Computed values

HgIr₂S₄ (Fd3̄m, #227) / r²SCAN / isochoric heat capacity C_V at T = 50 K: 38.5 J/(mol K) / isochoric heat capacity C_V at T = 100 K: 79.1 J/(mol K) / isochoric heat capacity C_V at T = 200 K: 133.0 J/(mol K) / isochoric heat capacity C_V at T = 298 K: 152.6 J/(mol K) / isochoric heat capacity C_V at T = 600 K: 168.7 J/(mol K) / isochoric heat capacity C_V at T = 1000 K: 172.2 J/(mol K)